Computed values

Within r2SCAN meta-GGA, Ta₂Ru₈Ga₇Ge in Amm2 is found to have a unit-cell volume (36 atoms) of 510.1 Å³ and a volume per atom of 14.17 Å³.
Cs₂AgF₆ in I4/mmm was studied in HSE06 hybrid DFT, where its unit-cell volume equals 393.5 Å³ and its number of atoms in the cell equals 18.
In2AlGaS4 in P1 was studied in r2SCAN meta-GGA, where its unit-cell volume (24 atoms) equals 593.9 Å³.
krypton in Im-3m was studied in rVV10 (remark: doubtful: two programs disagree under rVV10), where its unit-cell volume equals 86.13 Å³ and its number of atoms in the cell equals 2.
Within r²SCAN+rVV10, PmP2O6Br in P21/c is found to have a unit-cell volume of 728.8 Å³ and a number of atoms in the cell of 40.
Within r2SCAN meta-GGA, TiCu₄Al in Cmmm is found to have a unit-cell volume (12 atoms) of 151.8 Å³ and a volume per atom of 12.65 Å³.
Ag4Zn2InGa in Cmmm was studied in HSE06 hybrid DFT, where its unit-cell volume equals 278.8 Å³, its number of formula units Z equals 2 and its volume per atom equals 17.42 Å³.
CaCu₃Sn₄O₁₂ in Im-3 was studied in r²SCAN+U, where its unit-cell volume (Z = 2) equals 450.4 Å³ and its volume per atom equals 11.26 Å³.
Within RPBE+D3, AlBP₂ in P-4m2 is found to have a unit-cell volume of 63.43 Å³ and a number of formula units Z of 1.
Sr2Pb3O8 in C2/m was studied in r2SCAN meta-GGA, where its unit-cell volume equals 426.7 Å³ and its number of formula units Z equals 2.
Within HSE06 hybrid DFT, MgLa2PtO6 in P21/c is found to have a unit-cell volume of 248.0 Å³, a number of atoms in the cell of 20 and a volume per atom of 12.40 Å³.
Mg₂GeSiN₄ in Pmn2₁ was studied in r²SCAN+rVV10, where its unit-cell volume equals 177.0 Å³ and its number of atoms in the cell equals 16.
Within r2SCAN meta-GGA, Sr₅CoP₄ in P1 is found to have a unit-cell volume (80 atoms) of 2339 Å³.
Within SCAN, hcp cadmium is found to have a unit-cell volume of 43.11 Å³ and a number of atoms in the cell of 2.
SrZn2F6 in C2/m was studied in r2SCAN meta-GGA, where its unit-cell volume (18 atoms) equals 263.4 Å³.
Within DFT (PBEsol), Pt₂Li₃ in I4/mmm is found to have a unit-cell volume (10 atoms) of 142.4 Å³.
Within MACE-MPA-0 (machine-learned potential), LaAlNb₂O₈ in Cm (remark: doubtful: it relaxed to a cell whose proportions differ from the given one's by over 8%) is found to have a unit-cell volume (Z = 2) of 357.8 Å³.
Within r²SCAN+D3(BJ), GeSiC₂ in P-6m2 is found to have a unit-cell volume of 59.95 Å³ and a number of formula units Z of 1.
Fe3Zn3As4 in P-6m2 was studied in r²SCAN+rVV10, where its unit-cell volume equals 1190 Å³ and its number of formula units Z equals 7.
Cd2Ga2Se5 in P21 was studied in r²SCAN+rVV10, where its unit-cell volume (18 atoms) equals 463.3 Å³.
Within HSE03, In₃Bi₂ in P-3m1 is found to have a unit-cell volume of 164.0 Å³ and a number of formula units Z of 1.
Within r²SCAN+rVV10, cobalt monogermanide in Pnma is found to have a unit-cell volume of 101.6 Å³, a number of formula units Z of 4 and a volume per atom of 12.70 Å³.
wurtzite CdO in P63mc was studied in DFT (PBEsol), where its unit-cell volume equals 65.17 Å³, its number of formula units Z equals 2 and its volume per atom equals 16.29 Å³.
Ni₂CdPb in Fm-3m was studied in r²SCAN+rVV10, where its unit-cell volume equals 249.1 Å³ and its number of atoms in the cell equals 16.
Within r2SCAN meta-GGA, Sr₂Cu₃InGe₄ in P-4m2 is found to have a unit-cell volume (10 atoms) of 197.5 Å³.
Au17InAl18S36 in Amm2 was studied in B3LYP, where its unit-cell volume equals 2951 Å³, its number of formula units Z equals 2 and its volume per atom equals 20.49 Å³.
CrSbSe in P2₁3 was studied in DFT (PBEsol), where its unit-cell volume (12 atoms) equals 248.1 Å³.
Within r2SCAN meta-GGA, TaNbV₂O₁₀ in Pm is found to have a unit-cell volume of 213.1 Å³ and a number of formula units Z of 1.
Within DFT (PBE), CdGeFe₄O₈ in F-43m is found to have a unit-cell volume of 647.8 Å³ and a number of formula units Z of 4.
rock-salt PbSe in Fm-3m was studied in RPBE, where its unit-cell volume equals 249.7 Å³ and its number of formula units Z equals 4.
Within rVV10, CdCl2-type CoCl2 in R-3m is found to have a unit-cell volume (hexagonal axes, Z = 3) of 187.3 Å³ and a volume per atom of 20.81 Å³.
CsLiTa₂O₆ in Fm-3m was studied in DFT (PBE), where its unit-cell volume equals 530.7 Å³ and its number of formula units Z equals 4.